Q: What does DFT-r2SCAN give for TlAl3Te5 (R3m)?
A: The unit-cell volume (hexagonal axes, 27 atoms) is 921.8 Å³ and the volume per atom is 34.14 Å³.